Calculated properties

Crystal	Space group	System	Method	Remark	Result
IrAsTe	P2_13, no. 198	-	r²SCAN	-	cell volume per atom 19.9 Å³/atom
Nb2ZrTiN4	P4mm	-	GGA-PBEsol	-	frequency of the lowest Γ-point optical mode (negative values denote imaginary frequencies) 98.54 cm^-1
NiCuAl2	P4/mmm, no. 123	on the lattice of PtCuAl2	PET-OMat-S (machine-learned potential)	-	frequency of the lowest Γ-point optical mode (negative values denote imaginary frequencies) 105.8 cm^-1
RuWMo2	Fm-3m	on the lattice of TaWMo2	r²SCAN	-	density of states within about 0.2 eV of the Fermi energy 1.274 states/eV per atom; mean Fermi velocity ⟨v_F⟩ 3.927 10⁵ m/s; orientationally averaged unscreened plasma frequency 7.022 eV; directionally averaged resistivity–mean free path product 5.355 10⁻¹⁶ Ω m²
NaCaI3	Pnma, no. 62	-	r²SCAN+rVV10	-	theoretical lowest direct bandgap 4.38 eV
Al2BP3	I-4m2, no. 119	-1% uniaxial strain along [100]	GGA-PBEsol	-	frequency of the lowest Γ-point optical mode (negative values denote imaginary frequencies) 116.6 cm^-1; lattice thermal conductivity (κ_xx + κ_yy + κ_zz)/3 at room temperature 44.95 W/m-K; lattice contribution to the thermal conductivity normal to the c axis at room temperature 50.47 W/m-K; isotopically pure lattice thermal conductivity κ_pure at room temperature, averaged over x, y and z 45.32 W/m-K
SrGdAgS3	C2/m	-	r²SCAN+rVV10	-	maximum on-site magnetic moment 6.96 μ_B; μ_0M_s 0.00 T; FM stabilisation energy against the most favourable competing order -2 meV per magnetic atom
K3Au3Sb2	R-3m, no. 166	-	r²SCAN+rVV10	without LO-TO splitting	top zone-centre optical mode 191 cm^-1